* Sr<sub>4</sub>PtZr<sub>3</sub>O<sub>12</sub> (P-1): DFT-r2SCAN electron Frohlich coupling 2.10, electron polaron binding 141 meV, hole Frohlich coupling 4.68, hole polaron binding 327 meV, mean longitudinal polar phonon 65 meV
* KLi2BO3 (Pnma): DFT-r2SCAN shear modulus 22.7 GPa, Young's modulus 59.4 GPa, Poisson ratio 0.31, density 2.28 g/cm³, hydrostatic bulk modulus 50.6 GPa, universal anisotropy index 0.58; vs experimental value: density = 2.25 g/cm³ (single crystal, calculated from the measured cell, X-ray diffraction)
* NbWMo<sub>2</sub> (F-43m), Zr at the W position, 1 of 8 replaced: DFT-PBEsol substitution energy 0.31 eV
* NaLa<sub>2</sub>(CO<sub>3</sub>)<sub>3</sub>F (P-6m2): DFT-r2SCAN gap slope with pressure 60.4 meV/GPa, calculated gap slope with log volume -5.87 eV, calculated least direct gap slope with log volume -5.88 eV, hydrostatic bulk modulus 97.2 GPa
* C<sub>14</sub>H<sub>18</sub>Cl<sub>2</sub>CrN<sub>2</sub> (P-1): r2SCAN+rVV10 magnetisation 0.13 T
* K<sub>6</sub>Fe<sub>3</sub>Br<sub>14</sub> (P1): r2SCAN+U+rVV10 magnetisation 0.095 T
* TaNb<sub>2</sub>Mn<sub>3</sub> (P4/mmm), (001) surface plane, outermost layer Mn, subsurface Ta: DFT-r2SCAN work function 3.80 eV
* Ti<sub>2</sub>TaN<sub>2</sub> (I4/mmm): DFT-r2SCAN density 8.86 g/cm³, energy above competing phases 59 meV/atom, cohesive energy 6.89 eV/atom, states at Fermi level 0.70 per eV per atom
* K<sub>2</sub>CuCoCl<sub>6</sub> (P-1): r2SCAN+U electron effective mass 2.20 electron masses
* BaAu<sub>2</sub>AlGe (P4/nmm): DFT-r2SCAN resistivity times mean free path along worst axis 23.0 ×10⁻¹⁶ Ω m²
* TiMnSb (P4/nmm): DFT-PBEsol (remark: without LO-TO splitting) highest zone-center phonon 309 cm⁻¹
* CaAg<sub>2</sub>F<sub>6</sub> (P-1), (011) surface plane, outermost layer F, subsurface 2 F, from the bulk band edges: r2SCAN+rVV10 surface ionization energy 7.78 eV
* MgMnInS<sub>4</sub> (Imma): DFT-r2SCAN band centre from the Fermi level (filled shells, S 3p) -3.03 eV
* LaZrPd<sub>2</sub>Sb<sub>2</sub> (P-3m1), (11-20) surface plane, 9.1-Å-thick slab: r2SCAN+SOC work function 3.65 eV
* BaLaAgO3 (P21/m), at 300 K: DFT-r2SCAN lattice thermal conductivity within one 100 nm grain (a) 1.5 W/(m K), lattice thermal conductivity within one 100 nm grain (b) 2.0 W/(m K), lattice thermal conductivity within one 100 nm grain (c) 1.8 W/(m K)
* Sr2ZnO2IBr (I4mm): r2SCAN shifted to the HSE06 gap with spin–orbit coupling refractive index at long wavelengths 1.98, electronic permittivity 3.92, refractive index at 589 nm 2.03, birefringence at long wavelengths 0.030, birefringence at 589 nm 0.037, Abbe number 29